{"compound": "Fm-3m ZrO2(110) on Fm-3m KI(110)", "method": "r²SCAN+rVV10 with HSE06 band edges", "E_v(film) - E_v(substrate) [eV]": -1.14, "E_c(film) - E_c(substrate) [eV]": -0.855}
{"compound": "AuGaS2", "space_group": "Cc", "system": "Ga on S's site, site 4a at 0.17 0.38 0.18", "method": "r²SCAN with HSE06 band edges", "remark": "further charges may be stable", "unpaired electron number in the q = +1 state": 0.00, "unpaired electron number in the q = 0 state": 1, "unpaired electron number in the q = -1 state": 0.00, "unpaired electron number in the q = -2 state": 1, "unpaired electron number in the q = -3 state": 0.00}
{"compound": "1T-TiTe2", "method": "r²SCAN+rVV10", "titanium electric field gradient (V_zz) [×10²¹ V/m²]": -2.76, "η_Q(Ti)": 0.00, "magnitude of e²qQ/h at the Ti site [MHz]": 16.5, "highest Ti NQR frequency [MHz]": 3.53, "tellurium electric field gradient (V_zz) [×10²¹ V/m²]": -8.34, "η_Q(Te)": 0.00}
{"compound": "InGaO3(11-20) on a Cu2ZnGeTe4(100) substrate", "method": "r²SCAN+rVV10", "interfacial work of separation [J/m2]": 0.63, "shortest interfacial contact distance [Å]": 1.98, "interface dipole potential step ΔV [eV]": -0.24}
{"compound": "BaIr3Sn2", "space_group": "P6/mmm, hexagonal", "method": "r2SCAN", "imaginary dielectric function ε_2 (interband only) at 3 eV": 8.5, "imaginary dielectric function ε_2 (interband only) at 5 eV": 6.3}
{"compound": "ZrMoGa3", "space_group": "C2, monoclinic", "method": "r2SCAN", "crystal density [g/cm³]": 8.10, "energy relative to competing phases [meV/atom]": 101, "cohesive energy (E_coh) [eV/atom]": 4.33, "electronic DOS g(E_F) [per eV per atom]": 0.44}
{"compound": "Cu2GeSe2Te", "space_group": "Imm2, orthorhombic", "method": "r²SCAN-L", "calculated energy band gap [eV]": 0.00}
{"compound": "C49 TiSi2", "system": "+1% biaxial strain in the (100) plane", "method": "PBEsol", "wavenumber of the lowest-lying optical phonon at the Brillouin zone centre (negative if imaginary) [cm-1]": 196.8}
{"compound": "NbVNiPt", "space_group": "Pmmm", "method": "r2SCAN", "absorption cross section per unit volume of a small sphere in water from 400 to 700 nm [μm²/μm³]": 12, "absorption cross section per unit volume of a small sphere in water from 700 to 1350 nm [μm²/μm³]": 3.5}
{"compound": "Ba4Au2Bi5", "space_group": "P2/m, monoclinic", "method": "r²SCAN+rVV10", "average Bader volume of Ba [Å3]": 29.3, "average Bader volume of Au [Å3]": 32.1, "average Bader volume of Bi [Å3]": 41.4}
{"compound": "CsAgH2I4", "space_group": "I222, orthorhombic", "method": "HSE06", "calculated energy band gap [eV]": 4.10}
{"compound": "a-As0.38Se0.33Ge0.29", "method": "r²SCAN+rVV10", "remark": "a learned potential made the glass", "volumetric mass density [g/cm³]": 4.75}